Simulation summary

DFT (r2SCAN) run on Ga3Ni2Mg3 [#63] finished: conventional cell volume (32 atoms) = 521.9 Å³, volume per atom = 16.31 Å³
DFT (r2SCAN) run on CdMgPbO4 [#91] finished: volume of the unit cell (Z = 4) = 375.5 Å³